DFT results

Task: estimate the r²SCAN result for Sn5AsP4 (Immm).
Answer: barycentre of the filled part of the As 4p band referenced to the Fermi energy -3.44 eV, P 3p PDOS per atom integrated over occupied states 3.7 and barycentre of the filled part of the P 3p band referenced to the Fermi energy -3.51 eV

Task: estimate the r²SCAN+rVV10 result for spinel CdYb2Se4.
Answer: barycentre of the filled part of the Se 4p band referenced to the Fermi energy -1.73 eV

Q: What does r²SCAN+rVV10 give for TlKAsSe3 (Pmmn, no. 59)?
A: The barycentre of the filled part of the As 4s band referenced to the Fermi energy is -11.81 eV, the As 4p PDOS per atom integrated over occupied states is 2.9, the Se 4p PDOS per atom integrated over occupied states is 4.5 and the barycentre of the filled part of the Se 4p band referenced to the Fermi energy is -2.24 eV.

Task: estimate the r²SCAN+rVV10 result for La4BiPTe2 (P2/m).
Answer: barycentre of the filled part of the Te 5p band referenced to the Fermi energy -3.65 eV

Q: What does r²SCAN+rVV10 give for Rb3CaCe2S6 (rubidium calcium cerium sulfide) (C2/m, no. 12)?
A: The barycentre of the filled part of the S 3p band referenced to the Fermi energy is -2.30 eV.

Task: estimate the r²SCAN+rVV10 result for AgMgSn2Te4 (P2/m).
Answer: barycentre of the filled part of the Te 5s band referenced to the Fermi energy -11.45 eV, Te 5p PDOS per atom integrated over occupied states 4.6 and barycentre of the filled part of the Te 5p band referenced to the Fermi energy -2.92 eV

Q: What does r²SCAN+rVV10 give for CuGa2Te4 (P-42m)?
A: The barycentre of the filled part of the Te 5s band referenced to the Fermi energy is -11.07 eV, the Te 5p PDOS per atom integrated over occupied states is 4.3 and the barycentre of the filled part of the Te 5p band referenced to the Fermi energy is -2.59 eV.